When the Sr-In-Zn compound SrIn6Zn4 (P-6m2) is calculated with DFT-HSE06, the cell volume V is 259.7 Å³ and the number of atoms in the cell is 11.

When F5NaORb2Zr (I4mm) is calculated with r2SCAN+D3(BJ)-ATM, the cell volume V (Z = 2) is 325.4 Å³ and the volume per atom is 16.27 Å³.